Computed values

zirconium in copper at 550 K by r2SCAN => grain boundary segregation free energy -1.05 eV, minimum segregation energy -1.22 eV, solute misfit volume 11.8 Å3
lithium in aluminum at 600 K by r2SCAN => grain boundary segregation free energy -0.195 eV, minimum segregation energy -0.215 eV, solute misfit volume 0.277 Å3